Task: estimate the r2SCAN + SOC result for p-type conduction in CsPrS2 (R-3m).
Answer: Seebeck coefficient at 900 K (doping 1e+18 per cm³) 797 μV/K, Seebeck coefficient at 900 K (doping 1e+19 per cm³) 599 μV/K, Seebeck coefficient at 900 K (doping 1e+20 per cm³) 403 μV/K and Seebeck coefficient at 900 K (doping 1e+21 per cm³) 224 μV/K

Task: estimate the r2SCAN + SOC result for p-type conduction in HfOS (P213).
Answer: Seebeck coefficient at 900 K (doping 1e+18 per cm³) 719 μV/K, Seebeck coefficient at 900 K (doping 1e+19 per cm³) 521 μV/K, Seebeck coefficient at 900 K (doping 1e+20 per cm³) 326 μV/K and Seebeck coefficient at 900 K (doping 1e+21 per cm³) 156 μV/K

Task: estimate the r2SCAN + SOC result for p-type conduction in Al2Se3 (Cc).
Answer: Seebeck coefficient at 900 K (doping 1e+18 per cm³) 739 μV/K, Seebeck coefficient at 900 K (doping 1e+19 per cm³) 541 μV/K, Seebeck coefficient at 900 K (doping 1e+20 per cm³) 343 μV/K and Seebeck coefficient at 900 K (doping 1e+21 per cm³) 148 μV/K

Q: What does r2SCAN + SOC give for conduction-band electrons in orthorhombic MgSnN2?
A: The Seebeck coefficient at 900 K (doping 1e+18 per cm³) is -426 μV/K, the Seebeck coefficient at 900 K (doping 1e+19 per cm³) is -235 μV/K and the Seebeck coefficient at 900 K (doping 1e+20 per cm³) is -87 μV/K.

Q: What does r2SCAN + SOC give for p-type conduction in ordered SrSe0.25S0.75 (P4/mmm)?
A: The Seebeck coefficient at 900 K (doping 1e+18 per cm³) is 665 μV/K, the Seebeck coefficient at 900 K (doping 1e+19 per cm³) is 468 μV/K, the Seebeck coefficient at 900 K (doping 1e+20 per cm³) is 277 μV/K and the Seebeck coefficient at 900 K (doping 1e+21 per cm³) is 133 μV/K.

Q: What does r2SCAN + SOC give for p-type conduction in Zn3InAlO6 (R3m)?
A: The Seebeck coefficient at 900 K (doping 1e+18 per cm³) is 747 μV/K, the Seebeck coefficient at 900 K (doping 1e+19 per cm³) is 549 μV/K, the Seebeck coefficient at 900 K (doping 1e+20 per cm³) is 352 μV/K and the Seebeck coefficient at 900 K (doping 1e+21 per cm³) is 166 μV/K.

Q: What does HSE06 + SOC give for conduction-band electrons in defect chalcopyrite ZnGa2S4 (I-4)?
A: The Seebeck coefficient at 900 K (doping 1e+18 per cm³) is -465 μV/K, the Seebeck coefficient at 900 K (doping 1e+19 per cm³) is -272 μV/K and the Seebeck coefficient at 900 K (doping 1e+20 per cm³) is -120 μV/K.

Q: What does r2SCAN + SOC give for p-type conduction in tetragonal Rb2KInF6 (remark: The holes are so heavy that they may hop rather than move in bands, which the calculation assumes)?
A: The Seebeck coefficient at 900 K (doping 1e+18 per cm³) is 907 μV/K, the Seebeck coefficient at 900 K (doping 1e+19 per cm³) is 709 μV/K, the Seebeck coefficient at 900 K (doping 1e+20 per cm³) is 510 μV/K and the Seebeck coefficient at 900 K (doping 1e+21 per cm³) is 311 μV/K.

Q: What does r2SCAN + SOC give for p-type conduction in K3(B12H12)Br (R-3m)?
A: The Seebeck coefficient at 900 K (doping 1e+18 per cm³) is 797 μV/K, the Seebeck coefficient at 900 K (doping 1e+19 per cm³) is 599 μV/K, the Seebeck coefficient at 900 K (doping 1e+20 per cm³) is 400 μV/K and the Seebeck coefficient at 900 K (doping 1e+21 per cm³) is 200 μV/K.

Task: estimate the r2SCAN + SOC result for conduction-band electrons in SiOF2 (Pnna).
Answer: Seebeck coefficient at 900 K (doping 1e+18 per cm³) -577 μV/K, Seebeck coefficient at 900 K (doping 1e+19 per cm³) -380 μV/K and Seebeck coefficient at 900 K (doping 1e+20 per cm³) -193 μV/K

Task: estimate the HSE06 + SOC result for p-type conduction in beta-SrCN2.
Answer: Seebeck coefficient at 900 K (doping 1e+18 per cm³) 768 μV/K, Seebeck coefficient at 900 K (doping 1e+19 per cm³) 570 μV/K, Seebeck coefficient at 900 K (doping 1e+20 per cm³) 373 μV/K and Seebeck coefficient at 900 K (doping 1e+21 per cm³) 193 μV/K

Q: What does r2SCAN + SOC give for p-type conduction in KPrS2 (R-3m)?
A: The Seebeck coefficient at 900 K (doping 1e+18 per cm³) is 770 μV/K, the Seebeck coefficient at 900 K (doping 1e+19 per cm³) is 572 μV/K, the Seebeck coefficient at 900 K (doping 1e+20 per cm³) is 379 μV/K and the Seebeck coefficient at 900 K (doping 1e+21 per cm³) is 212 μV/K.

Task: estimate the r2SCAN + SOC result for conduction-band electrons in HgBeTe2 (Cm) (remark: The undoped crystal's own electrons and holes change the coefficient by 10 μV/K or more up to 10¹⁸ per cm³ at 900 K, and the second set's often at heavier doping and lower temperature too. Those values hang on the gap, and on giving electrons and holes the same relaxation time. r2SCAN usually makes a gap too narrow. HSE06 gives these bands a gap of 1.37 eV).
Answer: Seebeck coefficient at 900 K (doping 1e+18 per cm³) -638 μV/K, Seebeck coefficient at 900 K (doping 1e+19 per cm³) -461 μV/K, Seebeck coefficient at 900 K (doping 1e+20 per cm³) -269 μV/K and Seebeck coefficient at 900 K (doping 1e+21 per cm³) -103 μV/K

Task: estimate the HSE06 + SOC result for holes in Ca2MgWO6 (P21/c) (remark: The holes are so heavy that they may hop rather than move in bands, which the calculation assumes).
Answer: Seebeck coefficient at 900 K (doping 1e+18 per cm³) 933 μV/K, Seebeck coefficient at 900 K (doping 1e+19 per cm³) 736 μV/K, Seebeck coefficient at 900 K (doping 1e+20 per cm³) 537 μV/K and Seebeck coefficient at 900 K (doping 1e+21 per cm³) 341 μV/K

Task: estimate the r2SCAN + SOC result for conduction-band electrons in La2ZnO4 (Pnma).
Answer: Seebeck coefficient at 900 K (doping 1e+18 per cm³) -573 μV/K, Seebeck coefficient at 900 K (doping 1e+19 per cm³) -376 μV/K, Seebeck coefficient at 900 K (doping 1e+20 per cm³) -188 μV/K and Seebeck coefficient at 900 K (doping 1e+21 per cm³) -40 μV/K

Q: What does HSE06 + SOC give for p-type conduction in RbLiSO4 (P21/c) (remark: The holes are so heavy that they may hop rather than move in bands, which the calculation assumes)?
A: The Seebeck coefficient at 900 K (doping 1e+18 per cm³) is 869 μV/K, the Seebeck coefficient at 900 K (doping 1e+19 per cm³) is 671 μV/K, the Seebeck coefficient at 900 K (doping 1e+20 per cm³) is 473 μV/K and the Seebeck coefficient at 900 K (doping 1e+21 per cm³) is 275 μV/K.

Task: estimate the HSE06 + SOC result for conduction-band electrons in ordered Mg0.125Zn0.875O (P3m1).
Answer: Seebeck coefficient at 900 K (doping 1e+18 per cm³) -470 μV/K, Seebeck coefficient at 900 K (doping 1e+19 per cm³) -275 μV/K and Seebeck coefficient at 900 K (doping 1e+20 per cm³) -109 μV/K

Task: estimate the HSE06 + SOC result for p-type conduction in SrAg2SiSe4 (I222).
Answer: Seebeck coefficient at 900 K (doping 1e+18 per cm³) 500 μV/K, Seebeck coefficient at 900 K (doping 1e+19 per cm³) 308 μV/K and Seebeck coefficient at 900 K (doping 1e+20 per cm³) 134 μV/K

Q: What does HSE06 + SOC give for conduction-band electrons in La3AuSnS7 (P63)?
A: The Seebeck coefficient at 900 K (doping 1e+18 per cm³) is -693 μV/K, the Seebeck coefficient at 900 K (doping 1e+19 per cm³) is -495 μV/K, the Seebeck coefficient at 900 K (doping 1e+20 per cm³) is -299 μV/K and the Seebeck coefficient at 900 K (doping 1e+21 per cm³) is -118 μV/K.

Q: What does r2SCAN + SOC give for holes in Th2Re2Si2C (C2/m) (remark: The undoped crystal's own electrons and holes change the coefficient by 10 μV/K or more up to 10²¹ per cm³ at 300 K, up to 10²¹ at 600 K and up to 10²¹ at 900 K, and the second set's often at heavier doping and lower temperature too. Those values, of which some even have their sign reversed, hang on the overlap, and on giving electrons and holes the same relaxation time. r2SCAN can close a real gap. HSE06 gives these bands no gap)?
A: The Seebeck coefficient at 900 K (doping 1e+18 per cm³) is -7 μV/K, the Seebeck coefficient at 900 K (doping 1e+19 per cm³) is -6 μV/K, the Seebeck coefficient at 900 K (doping 1e+20 per cm³) is -4 μV/K and the Seebeck coefficient at 900 K (doping 1e+21 per cm³) is 21 μV/K.

Task: estimate the HSE06 + SOC result for conduction-band electrons in ordered Ba0.5Ca0.5Te2 (P4/nbm).
Answer: Seebeck coefficient at 900 K (doping 1e+18 per cm³) -262 μV/K, Seebeck coefficient at 900 K (doping 1e+19 per cm³) -554 μV/K, Seebeck coefficient at 900 K (doping 1e+20 per cm³) -376 μV/K and Seebeck coefficient at 900 K (doping 1e+21 per cm³) -187 μV/K

Q: What does r2SCAN + SOC give for electrons in Zn2SiO4 (R-3)?
A: The Seebeck coefficient at 900 K (doping 1e+18 per cm³) is -516 μV/K, the Seebeck coefficient at 900 K (doping 1e+19 per cm³) is -319 μV/K and the Seebeck coefficient at 900 K (doping 1e+20 per cm³) is -141 μV/K.

Task: estimate the HSE06 + SOC result for conduction-band electrons in BaAg2MgV2O8 (P-3).
Answer: Seebeck coefficient at 900 K (doping 1e+18 per cm³) -827 μV/K, Seebeck coefficient at 900 K (doping 1e+19 per cm³) -629 μV/K, Seebeck coefficient at 900 K (doping 1e+20 per cm³) -431 μV/K and Seebeck coefficient at 900 K (doping 1e+21 per cm³) -243 μV/K

Task: estimate the HSE06 + SOC result for holes in Ag2Cr2O7 (P-1).
Answer: Seebeck coefficient at 900 K (doping 1e+18 per cm³) 798 μV/K, Seebeck coefficient at 900 K (doping 1e+19 per cm³) 600 μV/K, Seebeck coefficient at 900 K (doping 1e+20 per cm³) 401 μV/K and Seebeck coefficient at 900 K (doping 1e+21 per cm³) 203 μV/K

Q: What does r2SCAN + SOC give for conduction-band electrons in SrMg(SO4)2 (R-3)?
A: The Seebeck coefficient at 900 K (doping 1e+18 per cm³) is -546 μV/K, the Seebeck coefficient at 900 K (doping 1e+19 per cm³) is -350 μV/K and the Seebeck coefficient at 900 K (doping 1e+20 per cm³) is -168 μV/K.

Task: estimate the HSE06 + SOC result for p-type conduction in Sr6SeS5 (C2/m).
Answer: Seebeck coefficient at 900 K (doping 1e+18 per cm³) 700 μV/K, Seebeck coefficient at 900 K (doping 1e+19 per cm³) 502 μV/K, Seebeck coefficient at 900 K (doping 1e+20 per cm³) 308 μV/K and Seebeck coefficient at 900 K (doping 1e+21 per cm³) 140 μV/K

Task: estimate the r2SCAN + SOC result for electrons in AgBiSCl2 (Cmcm) (remark: The undoped crystal's own electrons and holes change the coefficient by 10 μV/K or more up to 10¹⁸ per cm³ at 900 K, and the second set's often at heavier doping and lower temperature too. Those values hang on the gap, and on giving electrons and holes the same relaxation time. r2SCAN usually makes a gap too narrow. HSE06 gives these bands a gap of 1.55 eV).
Answer: Seebeck coefficient at 900 K (doping 1e+18 per cm³) -410 μV/K, Seebeck coefficient at 900 K (doping 1e+19 per cm³) -434 μV/K, Seebeck coefficient at 900 K (doping 1e+20 per cm³) -245 μV/K and Seebeck coefficient at 900 K (doping 1e+21 per cm³) -80 μV/K

Task: estimate the HSE06 + SOC result for conduction-band electrons in Ta3Ru5B2 (P4/mbm).
Answer: Seebeck coefficient at 900 K (doping 1e+18 per cm³) -10 μV/K, Seebeck coefficient at 900 K (doping 1e+19 per cm³) -10 μV/K, Seebeck coefficient at 900 K (doping 1e+20 per cm³) -10 μV/K and Seebeck coefficient at 900 K (doping 1e+21 per cm³) -6 μV/K

Task: estimate the HSE06 + SOC result for electrons in BaCaMgSbP (Cmc21).
Answer: Seebeck coefficient at 900 K (doping 1e+18 per cm³) -545 μV/K, Seebeck coefficient at 900 K (doping 1e+19 per cm³) -350 μV/K, Seebeck coefficient at 900 K (doping 1e+20 per cm³) -169 μV/K and Seebeck coefficient at 900 K (doping 1e+21 per cm³) -59 μV/K

Task: estimate the r2SCAN + SOC result for p-type conduction in CaSb2Te4 (R-3m) (remark: The undoped crystal's own electrons and holes change the coefficient by 10 μV/K or more up to 10¹⁸ per cm³ at 600 K and up to 10¹⁹ at 900 K, and the second set's often at heavier doping and lower temperature too. Those values, of which some even have their sign reversed, hang on the gap, and on giving electrons and holes the same relaxation time. r2SCAN usually makes a gap too narrow. HSE06 gives these bands a gap of 0.53 eV).
Answer: Seebeck coefficient at 900 K (doping 1e+19 per cm³) 216 μV/K, Seebeck coefficient at 900 K (doping 1e+20 per cm³) 176 μV/K and Seebeck coefficient at 900 K (doping 1e+21 per cm³) 89 μV/K

Q: What does HSE06 + SOC give for p-type conduction in rhombohedral BaCN2?
A: The Seebeck coefficient at 900 K (doping 1e+18 per cm³) is 806 μV/K, the Seebeck coefficient at 900 K (doping 1e+19 per cm³) is 608 μV/K, the Seebeck coefficient at 900 K (doping 1e+20 per cm³) is 409 μV/K and the Seebeck coefficient at 900 K (doping 1e+21 per cm³) is 211 μV/K.

Q: What does HSE06 + SOC give for conduction-band electrons in LaMgCuP2 (P3m1)?
A: The Seebeck coefficient at 900 K (doping 1e+18 per cm³) is -618 μV/K, the Seebeck coefficient at 900 K (doping 1e+19 per cm³) is -512 μV/K, the Seebeck coefficient at 900 K (doping 1e+20 per cm³) is -319 μV/K and the Seebeck coefficient at 900 K (doping 1e+21 per cm³) is -146 μV/K.